PBE+D3(BJ) run on AlGa₃P₄ (#215) finished: unit cell volume (8 atoms) = 162.9 Å³
r2SCAN-L run on Co2AuCu (P4/mmm) finished: unit cell volume = 52.19 Å³, number of atoms in the cell = 4
PBEsol run on AgCu₂Sn₄ (#166) finished: volume of the unit cell (hexagonal axes, Z = 3) = 438.6 Å³
LDA run on MgZnO2 (P4/mmm) finished: cell volume (4 atoms) = 36.95 Å³
PET-OMat-S (machine-learned potential) run on AlAuTe₂ (#122) finished: cell volume (Z = 4) = 494.3 Å³, volume per atom = 30.89 Å³
PW91 run on Ba (#229) finished: volume of the unit cell = 125.1 Å³, number of atoms in the cell = 2, volume per atom = 62.57 Å³
r2SCAN+D3(BJ)-ATM+SOC run on BLuS₃ (#12) finished: unit-cell volume (Z = 4) = 345.3 Å³
revPBE+D3 run on ilmenite-type CoO₃Ti (remark: D3 may have made this false) finished: conventional cell volume (hexagonal axes) = 310.2 Å³, number of formula units Z = 6
r2SCAN+rVV10 run on RbBi3S5 (Pnma) finished: conventional cell volume (36 atoms) = 1008 Å³, volume per atom = 28.01 Å³
r2SCAN run on Mn3Be2Al (P-3m1) finished: unit cell volume (Z = 1) = 68.16 Å³
PET-OMat-S (machine-learned potential) run on B2 TiNi (Pm-3m) finished: volume of the conventional unit cell (2 atoms) = 27.12 Å³
PBE run on N₃NbTaTi (#15) finished: volume of the conventional unit cell (Z = 4) = 249.5 Å³, volume per atom = 10.40 Å³
MS2 run on Na2SO3 (P-3) finished: conventional cell volume = 155.6 Å³, number of atoms in the cell = 12
r2SCAN run on Cu2ZnGe2 (P63/mmc) finished: volume of the conventional unit cell (Z = 2) = 156.3 Å³
OFR2 run on Ti2Si3C5 (P3m1) finished: unit cell volume = 114.5 Å³, number of formula units Z = 1
r2SCAN run on CuLu₃O₆ (#2) finished: unit-cell volume (Z = 1) = 121.9 Å³
RPBE run on Co (Fm-3m) finished: conventional cell volume (4 atoms) = 45.01 Å³
HSE06 run on CuIn₂ (#225) finished: volume of the conventional unit cell (Z = 4) = 255.0 Å³
r2SCAN+rVV10 run on Br₂Mg (#72) finished: cell volume (Z = 4) = 379.3 Å³
r2SCAN run on fluorite-type ScH2 (Fm-3m) finished: unit-cell volume (12 atoms) = 108.6 Å³, volume per atom = 9.050 Å³
rVV10 run on Pb2V2O5(SeO3)2 (P-1) finished: cell volume V = 489.9 Å³, number of formula units Z = 2, volume per atom = 14.41 Å³
optB88-vdW run on In2Ga2AsP2Sb (P2) finished: volume of the conventional unit cell = 215.3 Å³, number of formula units Z = 1
MACE-MPA-0 (machine-learned potential) run on Cu₄Pd (#87) finished: volume of the conventional unit cell = 127.5 Å³, number of atoms in the cell = 10
MS-B86bl run on NbW₃ (#223) finished: volume of the conventional unit cell = 132.5 Å³, number of formula units Z = 2, volume per atom = 16.56 Å³